formula  space group  theory  remark  magnetic moment [μB per formula unit]
Ga2AlCo4Ge  Pmmm  PBEsol+SOC  another spin order may be lower  1.59
Ga3AlN4  Pmn21  r2SCAN meta-GGA  -  0.00
Hf18Si19  Pmma  r2SCAN meta-GGA  -  0.00
PuPd  Pnma  BEEF-vdW  -  5.77
ScAlGe  Cmcm  GGA-PBEsol  -  0.00
SmCd  Pm-3m  r2SCAN meta-GGA  -  5.94
TiHfC  F-43m  rev-vdW-DF2  -  0.00
PbGe3Se4  P-6m2  vdW-DF3-opt2  -  0.00
Zn16CaBa7O24  Fmmm  r2SCANh  -  0.00
Na2Li4CoO4  P42/nmc  r2SCAN meta-GGA  the magnetic order is undecided  3.00
BFN  Fm-3m  r2SCANh  -  0.00
Ni4FeRu  Pmmm  GGA-PBEsol  another spin order may be lower  4.10